DFT results

With SevenNet-l3i5 (machine-learned potential), we obtain for aluminum antimonate (AlSbO4) (Pnc2) a volume of the conventional unit cell of 125.1 Å³, a number of atoms in the cell of 12 and a volume per atom of 10.43 Å³.
With DFT-PBE, we obtain for Al2AsP (P-4m2) a volume of the conventional unit cell (4 atoms) of 88.59 Å³ and a volume per atom of 22.15 Å³.
Calculations on PtTiO4 (Cmmm) with r2SCANh yield a volume of the conventional unit cell of 126.6 Å³, a number of atoms in the cell of 12 and a volume per atom of 10.55 Å³.
With DFT (r2SCAN), we obtain for Y3RhGa3Sn2 (P-62m) a volume of the conventional unit cell of 195.8 Å³, a number of formula units Z of 1 and a volume per atom of 21.75 Å³.
With r2SCAN+D3(BJ)-ATM, we obtain for Na2LiRh3O6 (C2/m) a volume of the conventional unit cell (Z = 2) of 245.9 Å³.
With DFT (r2SCAN), we obtain for ZrTi2N (C2/m) a volume of the conventional unit cell of 242.1 Å³, a number of formula units Z of 4 and a volume per atom of 15.13 Å³.
With DFT-PBEsol, we obtain for SrNiCuGa (R3m) a volume of the conventional unit cell (hexagonal axes, Z = 3) of 234.4 Å³ and a volume per atom of 19.53 Å³.
Calculations on Sr4AuO6 (R-3c) with DFT (r2SCAN) yield a volume of the conventional unit cell (hexagonal axes, 66 atoms) of 1006 Å³.